Lu2Cu2Ag in P4/mbm by DFT-r2SCAN => bulk modulus 86 GPa
CaRh₅ in P6/mmm by PBEsol+DMFT => largest lasting moment of a d shell in the paramagnet 0.207 μB, largest instantaneous moment of a d shell 1.274 μB, mass enhancement of the quasiparticles 1.293
Hf₃Ni₂₀B₆ in Fm-3m by DFT-r2SCAN => rms displacement along one axis at 298 K (Hf) 0.062 Å, rms displacement along one axis at 298 K (Ni) 0.066 Å, rms displacement along one axis at 298 K (B) 0.074 Å
Sr3Ir4Si4 in I-43m by DFT-r2SCAN => colour CIELAB (L*) 68, colour CIELAB (a*) -2, colour CIELAB (b*) 7, colour CIELAB (C*) 8
L12 CrPt₃ in Pm-3m, (001)-plane biaxial strain: +1.5%, cell clamped out of plane by DFT-PBEsol => lowest optical phonon at the zone centre (negative if imaginary) 114.1 cm⁻¹
Rb₄Ac₃PuS₈ in R-3m by r²SCAN+rVV10 => electron density of states mass 8.2 m_e, effective density of conduction states at 300 K 5.9e+20 per cm³, distance to the next conduction band of its spin 0.00 eV, distance to the conduction bottom of the other spin 0.70 eV, hole density of states mass 12 m_e, effective density of valence states at 300 K 1.1e+21 per cm³
Hf₃ZrTi₂Au₃Cu₃ in Cmm2 by DFT-r2SCAN => lowest optical phonon at the zone centre (negative if imaginary) 53.85 cm⁻¹
amorphous Sb45Ge18S31Se6 by r²SCAN+rVV10 (remark: a learned potential made the glass; its conductivities tend to be high) => Cahill-Pohl minimum thermal conductivity at 300 K 0.33 W/(m K), Cahill-Pohl minimum thermal conductivity at high temperature 0.33 W/(m K), longitudinal speed of sound 2.69 km/s, transverse speed of sound 1.47 km/s
MgPd₆Zn in P4/mmm by DFT-r2SCAN => formation energy -0.39 eV/atom
amorphous Zr40Hf39Al21 oxynitride with 7% N by r²SCAN+rVV10 (remark: a learned potential made the glass) => harmonic heat capacity (100 K) 0.142 J/(g K), harmonic heat capacity (150 K) 0.221 J/(g K), harmonic heat capacity (200 K) 0.285 J/(g K), harmonic heat capacity (250 K) 0.333 J/(g K), harmonic heat capacity (300 K) 0.369 J/(g K), harmonic heat capacity (400 K) 0.416 J/(g K)
KNaZn₃O₄ in Cm, +0.75% equibiaxial strain in (001) by DFT-r2SCAN => longest distance from Zn to its first shell of neighbours 2.042 Å, strain normal to the (001) plane -1.052 %
La₆NiGa₂ in P-62m by DFT-r2SCAN => absorption of a small sphere in water (400 to 700 nm) 17 μm²/μm³, absorption of a small sphere in water (700 to 1350 nm) 3.9 μm²/μm³
Pd5AgAu6 in Cmmm by DFT-r2SCAN => elastic constant (C44) 66.2 GPa, elastic constant (C55) 63.5 GPa, elastic constant (C66) 45.3 GPa
SrNb₄O₆ in P4/mmm by DFT-r2SCAN => vibrational free energy (50 K) 59 meV/atom, vibrational free energy (100 K) 57 meV/atom, vibrational free energy (200 K) 46 meV/atom, vibrational free energy (298 K) 28 meV/atom, vibrational free energy (600 K) -67 meV/atom, vibrational free energy (1000 K) -249 meV/atom
Ba₂Rh in P4₂/mnm, (1 1 0) slab, slab thickness = 10.1 Å by DFT-r2SCAN => mean distance to the nearest neighbour 2.897 Å, distance between the film's outermost nuclei 9.242 Å, shortest distance between two atoms 2.711 Å
K2ThBr4Cl2 in C2/m by r²SCAN+rVV10 => energy above hull 37 meV/atom, cohesive energy 3.99 eV/atom, density 3.79 g/cm³, formation energy with spin-orbit coupling -2.132 eV/atom